Simulation summary

Compound	Space group	Method	Remark	Result
Sc2FeCo3	R-3m	PBEsol	doubtful	total spin moment per formula unit 3.12 μB
FeGe3Mn4	P4/mmm	PBEsol	another spin order may be lower	net magnetic moment 7.25 μB/formula unit
In5Sb3SnTe	P1	r2SCAN+rVV10	-	magnetic moment 0.00 μB/formula unit
O24SbSc7Y8	P-1	r2SCAN0	-	net moment per formula unit 0.00 μB
Co2FeIn	P4/mmm	PBE	another spin order may be lower	magnetic moment per formula unit 5.18 μB
Cl4I2Mn	I-4	r2SCAN+U	-	total magnetic moment 0.00 μB/formula unit
Ba5OPb3	I4/mcm	PBE	-	total magnetic moment 0.88 μB/formula unit
SeTeV	P3m1	MS2	-	magnetic moment 1.35 μB per formula unit
N31PSr24W8	Cm	r2SCANh	-	magnetic moment per formula unit 0.00 μB
Li4PdAl3	P-4m2	r²SCAN	-	total spin moment per formula unit 0.00 μB
AgCd3InS5	P1	r2SCAN+rVV10	-	total spin moment 0.00 μB/formula unit
In4MnSe8Zn	P-4	r2SCAN+rVV10	-	total magnetic moment 0.00 μB per formula unit